| formula | symmetry | theory | lowest principal plasma energy [eV] | E_p,mid/E_p,max of the three principal plasma energies | solar absorptance of a flat surface [%] | luminous transmittance in daylight (10 nm film) [%] | quasi-static Q_LSPR (−ε_1/ε_2) at 1064 nm | spectral reflectance at 1064 nm [%] |
|---|---|---|---|---|---|---|---|---|
| CuLaPO | P4/nmm | r2SCAN+rVV10 | 0.67 | 1 | 63 | 57 | 0.74 | 65 |